First-principles data

formula & space group & case & functional & result \\
\hline
TiFe3Al2 & P4/mmm & -3.6% equibiaxial strain in (001), other strain components zero & AM05 & computed electronic band gap 0.0 eV \\
Fe3Rh4Ge & P4/mmm & - & r2SCAN meta-GGA & NN Fe–Rh separation 2.58 Å; NN Rh–Ge separation 2.58 Å \\